DFT results

crystal	space group	system	theory	remark	result	experiment
CdHgSe2	P-4m2	-	PBE	-	calculated band gap E$_{g}$ 0.00 eV	-
SCl4	Cmmm	-	HSE06	-	calculated band gap E$_{g}$ 1.03 eV	-
hexagonal Hf$_{6}$CoAl$_{2}$	P$\bar{6}$2m	-	r2SCAN	-	crystal density 11.27 g/cm3; E$_{hull}$ (compound itself excluded from the hull) -8 meV/atom; atomization energy per atom 5.90 eV per atom; total density of states (TDOS) at E$_{F}$ 1.02 per eV per atom	-
rhombohedral K$_{2}$Ca$_{8}$O$_{9}$	R$\bar{3}$m	-	r2SCAN	-	net spin moment 0.00 μB/atom	-
trigonal silicon carbide	P3m1	at 2.5 GPa	PBEsol	-	electron effective mass 0.35 m_0	SiC (phase not stated) at ambient pressure: electron mass 0.6 m_e (mean value)
rhombohedral Hf$_{6}$N	R$\bar{3}$	-	PET-OMAD, Reuss's bound at 300 K (on a structure that the potential relaxed and DFT didn't)	-	MLIP-predicted bulk modulus (Reuss average) at 300 K 115 GPa	-
orthorhombic GdRhIn$_{2}$	Cmcm	-	r2SCAN	-	formation energy -0.71 eV per atom	-
AgMnF5	C2/c	-	r²SCAN+U	-	crystal density 4.38 g/cm3; E$_{hull}$ (compound itself excluded from the hull) 2 meV/atom; total density of states (TDOS) at E$_{F}$ 0.19 per eV per atom	-
hexagonal SrNi$_{2}$Al$_{9}$	P6/mmm	-	r2SCAN	-	formation energy -0.38 eV per atom	-
orthorhombic BaZnCl$_{4}$	Pnna	-	r²SCAN+rVV10	-	net spin moment 0.00 μB/atom	-
tetragonal LiAg$_{2}$NbS$_{4}$	P$\bar{4}$2m	-	PBEsol	-	formation energy -0.70 eV per atom	-
monoclinic Sb$_{2}$AsS$_{2}$	C2/m	-	optB86b-vdW	-	net spin moment 0.00 μB/atom	-
tetragonal U$_{2}$Ru$_{2}$Sn	P4/mbm	-	r2SCAN	-	shear modulus G 32 GPa; elastic modulus 88 GPa	-
monoclinic LaYCu$_{2}$O$_{4}$	P2/m	-	rSCAN	doubtful: it includes the strain energy of another functional's geometry	formation energy -2.58 eV per atom	-
titanium diselenide	-	2D slab, bilayer, 180° twist, Se on top of Ti	PET-OMat-S+D3(BJ) (machine-learned potential)	-	interlayer binding energy of the bilayer 0.443 J m-2	-
tetragonal PtAu	P4/mmm	-	SCAN	doubtful: it includes the strain energy of another functional's geometry	enthalpy of mixing ΔH$_{mix}$ with respect to pure Fm$\bar{3}$m platinum and Fm$\bar{3}$m gold 102.8 meV/atom	-